Simulation summary

* perovskite LaNiO$_{3}$ in R$\bar{3}$c: r²SCAN+U R(450 nm) 15 %, R(550 nm) 15 %, R(633 nm) 20 %, R(650 nm) 20 %
* SrBi2O6 in P63/mcm, at 300 K: r²SCAN median group speed of heat-carrying modes in the direction of best heat conduction 1.9 km s⁻¹, median τ of heat-carrying phonons along the κ$_{max}$ direction 18 ps